crystal, space group, method, magnetic moment [μB/atom]
ThMgGe, I4/mmm, r2SCAN, 0.00
VH2, "I4/mmm, No. 139", r2SCAN, 0.00
La3Ni2B2N3, "I4/mmm, No. 139", r2SCAN, 0.00
β-Sb2O3, -, r2SCAN, 0.00
CaPtAl, "Pnma, No. 62", r2SCAN, 0.00
hexagonal WC, P-6m2, r²SCAN+rVV10, 0.00
Zn3WN4, "P-43m, No. 215", r2SCAN, 0.00
ScRhTe, F-43m, r²SCAN+rVV10, 0.00